{"formula": "AgRb2P", "sg": "Cmcm", "case": "start: r²SCAN", "xc": "derived from G0W0 from r2SCAN", "calculated mismatch between the G0W0 gap and 2.3 eV [eV]": 0.21}